Computed values

hexagonal GaMnCrC (P63mc, #186) | GGA-PBE | volume of the conventional unit cell (Z = 2): 89.68 Å³
rhombohedral Rh2EuLa2Te2 (R-3m, #166) | GGA-PBE | volume of the conventional unit cell (hexagonal axes, 21 atoms): 615.9 Å³
triclinic RuZr8Y7N16 (P-1, #2) | r²SCAN | volume of the conventional unit cell (Z = 1): 412.8 Å³ | volume per atom: 12.90 Å³
cubic Pb4Po3Te (Pm-3m, #221) | PET-MAD-S 1.6 (machine-learned potential) | volume of the conventional unit cell (8 atoms): 293.3 Å³
tetragonal PtRb2F5 (P4/mmm, #123) | GGA-PBEsol | volume of the conventional unit cell: 156.2 Å³ | number of atoms in the cell: 8
NbZr3O8 (Pmmm) | r²SCAN | volume of the conventional unit cell: 129.7 Å³ | number of atoms in the cell: 12 | volume per atom: 10.81 Å³
Al2CS (R3m) | GGA-PBE | volume of the conventional unit cell (hexagonal axes, Z = 3): 189.0 Å³
orthorhombic Ga5N3PAs (Imm2, #44) | r²SCAN | volume of the conventional unit cell: 297.6 Å³ | number of atoms in the cell: 20 | volume per atom: 14.88 Å³